Simulation summary

- P63/mcm Hf5Ge3(0001) on P63/m Si3N4(0001): r²SCAN+rVV10 shortest interatomic distance across the interface 2.13 Å, interface dipole (ID) -1.22 eV
- cubic Mo<sub>3</sub>Ge (100)/monazite-type LaVO<sub>4</sub> (001): r²SCAN+rVV10 shortest interatomic distance across the interface 2.04 Å, interface dipole (ID) -0.05 eV
- body-centered cubic Nb (110)/hexagonal MgTe (10-10): r²SCAN+rVV10 shortest interatomic distance across the interface 2.80 Å, interface dipole (ID) 0.156 eV
- orthorhombic BaCu<sub>2</sub>S<sub>2</sub> (100)/hexagonal CrSi<sub>2</sub> (10-10): r²SCAN+rVV10 shortest interatomic distance across the interface 2.20 Å